Compound	Space group	Theory	Result
Rh4IrZn	Pmmm	DFT-r2SCAN	elastic stiffness constant C<sub>44</sub> 128 GPa; elastic stiffness constant C<sub>55</sub> 80.5 GPa; elastic stiffness constant C<sub>66</sub> 177 GPa
calcium iridium silicide (CaIr<sub>2</sub>Si)	I4<sub>1</sub>/amd	DFT-r2SCAN	elastic stiffness constant C<sub>11</sub> 241 GPa; elastic stiffness constant C<sub>12</sub> 94.6 GPa; elastic stiffness constant C<sub>13</sub> 125 GPa; elastic stiffness constant C<sub>33</sub> 260 GPa; elastic stiffness constant C<sub>44</sub> 53.7 GPa; elastic stiffness constant C<sub>66</sub> 84.3 GPa
rubidium cadmium tribromide	Pnma	r2SCAN+rVV10	elastic stiffness constant C<sub>11</sub> 28.4 GPa; elastic stiffness constant C<sub>12</sub> 17.2 GPa; elastic stiffness constant C<sub>13</sub> 17.0 GPa; elastic stiffness constant C<sub>22</sub> 39.2 GPa; elastic stiffness constant C<sub>23</sub> 16.1 GPa; elastic stiffness constant C<sub>33</sub> 34.7 GPa
Cu₂NdSi₂	No. 139	DFT-r2SCAN	elastic stiffness constant C<sub>11</sub> 222 GPa; elastic stiffness constant C<sub>12</sub> 53.3 GPa; elastic stiffness constant C<sub>13</sub> 80.3 GPa; elastic stiffness constant C<sub>33</sub> 205 GPa; elastic stiffness constant C<sub>44</sub> 95.7 GPa; elastic stiffness constant C<sub>66</sub> 69.8 GPa
nickel vanadium oxide (NiVO<sub>3</sub>)	P-1	r2SCAN+U	elastic stiffness constant C<sub>45</sub> -0.1 GPa; elastic stiffness constant C<sub>46</sub> 2.6 GPa; elastic stiffness constant C<sub>56</sub> -0.7 GPa
UNTe	P4/nmm	DFT-r2SCAN	elastic stiffness constant C<sub>11</sub> 186 GPa; elastic stiffness constant C<sub>12</sub> 41.6 GPa; elastic stiffness constant C<sub>13</sub> 17.9 GPa; elastic stiffness constant C<sub>33</sub> 20.2 GPa; elastic stiffness constant C<sub>44</sub> 18.0 GPa; elastic stiffness constant C<sub>66</sub> 37.8 GPa
intermetallic HfTa<sub>3</sub>Mn<sub>8</sub>	P3m1	DFT-r2SCAN	elastic stiffness constant C<sub>11</sub> 235 GPa; elastic stiffness constant C<sub>12</sub> 25.4 GPa; elastic stiffness constant C<sub>13</sub> 30.1 GPa; elastic stiffness constant C<sub>33</sub> 256 GPa; elastic stiffness constant C<sub>44</sub> 98.2 GPa; elastic stiffness constant C<sub>14</sub> 1.7 GPa
C<sub>3</sub>H<sub>4</sub>KN<sub>7</sub>O	P2<sub>1</sub>	r2SCAN+rVV10	elastic stiffness constant C<sub>11</sub> 22.1 GPa; elastic stiffness constant C<sub>12</sub> 13.9 GPa; elastic stiffness constant C<sub>13</sub> 19.1 GPa; elastic stiffness constant C<sub>22</sub> 38.1 GPa; elastic stiffness constant C<sub>23</sub> 21.4 GPa; elastic stiffness constant C<sub>33</sub> 87.5 GPa
K<sub>4</sub>W<sub>2</sub>O<sub>6</sub>S<sub>2</sub>·3H<sub>2</sub>O	C2/c	DFT-r2SCAN	elastic stiffness constant C<sub>11</sub> 40.6 GPa; elastic stiffness constant C<sub>12</sub> 15.9 GPa; elastic stiffness constant C<sub>13</sub> 16.2 GPa; elastic stiffness constant C<sub>22</sub> 39.8 GPa; elastic stiffness constant C<sub>23</sub> 19.3 GPa; elastic stiffness constant C<sub>33</sub> 29.5 GPa
lithium strontium antimonide (LiSrSb)	Pnma	r2SCAN+rVV10	elastic stiffness constant C<sub>11</sub> 72.9 GPa; elastic stiffness constant C<sub>12</sub> 18.0 GPa; elastic stiffness constant C<sub>13</sub> 19.1 GPa; elastic stiffness constant C<sub>22</sub> 83.3 GPa; elastic stiffness constant C<sub>23</sub> 25.6 GPa; elastic stiffness constant C<sub>33</sub> 56.7 GPa
silver(I) oxalate	P2<sub>1</sub>/c	DFT-r2SCAN	elastic stiffness constant C<sub>44</sub> 20.6 GPa; elastic stiffness constant C<sub>55</sub> 10.8 GPa; elastic stiffness constant C<sub>66</sub> 40.4 GPa; elastic stiffness constant C<sub>15</sub> 2.7 GPa; elastic stiffness constant C<sub>25</sub> 2.7 GPa; elastic stiffness constant C<sub>35</sub> 15.1 GPa
NaBe<sub>2</sub>AsH<sub>2</sub>	P2<sub>1</sub>/m	DFT-r2SCAN	elastic stiffness constant C<sub>46</sub> 4.3 GPa